Calculated properties

Calculations on BaAgP in No. 63 with r²SCAN+rVV10 yield a me*[001] of 0.090 m_0, a conduction-band effective mass along a of 0.26 m_0 and a conduction-band effective mass along b of 0.81 m_0.
Calculations on Na2LiSrBr5 in No. 36 with r²SCAN+rVV10 yield a me*[001] of 0.37 m_0, a conduction-band effective mass along a of 0.38 m_0 and a conduction-band effective mass along b of 0.38 m_0.
With r²SCAN+rVV10, we obtain for boron sulfide in No. 14 a conduction-band effective mass along b of 0.54 m_0, a me* (11° from a*) of 1.1 m_0 and an electron m* at 11° relative to the c axis of 2.8 m_0.
With r2SCAN, we obtain for AgSb2O6 in No. 12 an electron m* at 31° relative to the c axis of 1.0 m_0, a conduction-band effective mass along b of 1.3 m_0 and a me* (31° from a*) of 4.6 m_0.